Calculated properties

We ran r2SCAN on Ni2Ga [No. 194] and found that its magnetic moment is 0.00 μB/formula unit.

We ran r2SCAN on TiCu3Zn [Cmcm] and found that its total spin moment per formula unit is 0.00 μB.

We ran HSEsol on CuFePt2F12 [No. 2] (remark: another spin order may be lower) and found that its magnetic moment per formula unit is 5.00 μB.

When BiSmCuO4 [I4mm] is calculated with r2SCAN (remark: another spin order may be lower), the total magnetic moment per formula unit is 4.82 μB.

We ran r²SCAN+rVV10 on Na2Mg2Hf6Tc5 [I4/mmm] and found that its net moment is 0.00 μB per formula unit.

We ran r2SCAN on Cr7PtO12 [No. 148] (remark: another spin order may be lower) and found that its total spin moment is 20.0 μB per formula unit.

When RbAg2AsS4 [No. 23] is calculated with r²SCAN+rVV10, the net moment is 0.00 μB/formula unit.

We ran PBEsol on Fe2Be [Cmcm] and found that its net magnetic moment is 3.82 μB per formula unit.

We ran r2SCAN on MnRh [Pmma] (remark: doubtful: it relaxed to a cell whose proportions differ from the given one's by over 8%) and found that its magnetic moment is 0.00 μB per formula unit.

We ran r2SCAN on Ba2La2NiAs4 [P21/c] and found that its net moment per formula unit is 0.00 μB.

When hexagonal FeGe [No. 191] is calculated with HSE12s (remark: other calculations of this phase find no net moment), the net magnetic moment is 2.64 μB/formula unit.

When TlMnTeO6 [No. 149] is calculated with r2SCAN, the total spin moment is 2.27 μB/formula unit.

We ran optB88-vdW on HfNbTi2O8 [No. 65] (remark: another spin order may be lower) and found that its net moment is 0.82 μB/formula unit.

When Hf3PdGe3 [No. 12] is calculated with r2SCAN, the magnetic moment is 0.00 μB per formula unit.

We ran r²SCAN+U on MgFe3B8O16 [No. 5] (remark: the magnetic order is undecided) and found that its net magnetic moment is 4.00 μB per formula unit.

When Cs2SnI2Cl2 [Fmm2] is calculated with r²SCAN+rVV10, the total magnetic moment is 0.00 μB per formula unit.

When Nb3GeH [No. 131] is calculated with r2SCAN, the magnetic moment is 0.00 μB per formula unit.

When K6OI2 [Fm-3m] is calculated with r²SCAN+rVV10, the magnetic moment is 0.00 μB per formula unit.

When HfV3O8 [No. 6] is calculated with LDA (remark: another spin order may be lower), the net magnetic moment is 2.94 μB per formula unit.

We ran PBEsol on Co3PdFe2 [P3m1] (remark: another spin order may be lower) and found that its total magnetic moment is 10.58 μB per formula unit.

When AcMo(PO4)2 [No. 147] is calculated with r²SCAN+U, the total spin moment is 3.0 μB/formula unit.

We ran LDA on RbNaRhF6 [No. 149] (remark: another spin order may be lower) and found that its total spin moment is 1.00 μB per formula unit.

When NiIr3AlSi3 [R3] is calculated with r2SCAN, the total spin moment is 0.00 μB per formula unit.

We ran r²SCAN+rVV10 on RbYTe2 [No. 166] and found that its total magnetic moment is 0.00 μB/formula unit.

We ran r²SCAN+rVV10 on NiSnTe3 [No. 11] and found that its net moment is 0.00 μB per formula unit.

When Ca3RuO5 [No. 57] is calculated with r2SCAN, the magnetic moment per formula unit is 0.00 μB.

When NaLiMnO3 [No. 12] is calculated with r²SCAN+U, the total spin moment per formula unit is 0.00 μB.

When Pb7Sn24BTe32 [No. 160] is calculated with HSEsol, the net moment is 0.00 μB/formula unit.

We ran r2SCAN on Co3Ag3Sb2 [No. 99] (remark: another spin order may be lower) and found that its total spin moment is 4.70 μB per formula unit.

We ran r2SCAN on CsBaVO3 [No. 64] and found that its net magnetic moment is 0.00 μB per formula unit.

We ran PBE on Sc3BBi [No. 221] and found that its total magnetic moment per formula unit is 0.00 μB.

We ran BEEF-vdW on FeCo4Ni7 [P-1] and found that its net magnetic moment per formula unit is 13.79 μB.